We ran r2SCAN+U on monoclinic BaLaCr2O8 in C2 and found that its mean Ba Bader volume is 24.8 Å3, its mean La Bader volume is 20.5 Å3, its mean Cr Bader volume is 7.5 Å3 and its mean O Bader volume is 18.2 Å3.

We ran DFT (r2SCAN) on YPb3 in Pm-3m and found that its mean Y Bader volume is 18.8 Å3 and its mean Pb Bader volume is 32.0 Å3.

When HfTcCoSn in F-43m is calculated with DFT (r2SCAN), the mean Hf Bader volume is 13.1 Å3, the mean Tc Bader volume is 18.9 Å3, the mean Co Bader volume is 14.5 Å3 and the mean Sn Bader volume is 17.4 Å3.

We ran r2SCAN+rVV10 on Rb5PtO2Se in P4/mmm and found that its mean Rb Bader volume is 28.6 Å3, its mean Pt Bader volume is 39.9 Å3, its mean O Bader volume is 15.2 Å3 and its mean Se Bader volume is 53.6 Å3.

We ran DFT (r2SCAN) on cubic LaRhSi in P213 and found that its mean La Bader volume is 22.7 Å3, its mean Rh Bader volume is 25.0 Å3 and its mean Si Bader volume is 17.6 Å3.

We ran DFT (r2SCAN) on CaTaIr in P4/nmm and found that its mean Ca Bader volume is 15.9 Å3, its mean Ta Bader volume is 16.7 Å3 and its mean Ir Bader volume is 37.8 Å3.

We ran r2SCAN+rVV10 on orthorhombic ZnScInSe3 in Cmcm and found that its mean Zn Bader volume is 13.1 Å3, its mean Sc Bader volume is 10.8 Å3, its mean In Bader volume is 27.2 Å3 and its mean Se Bader volume is 31.1 Å3.

When orthorhombic LiCeUSe4 in Imma is calculated with r2SCAN+rVV10, the mean Li Bader volume is 4.5 Å3, the mean Ce Bader volume is 21.2 Å3, the mean U Bader volume is 20.9 Å3 and the mean Se Bader volume is 40.5 Å3.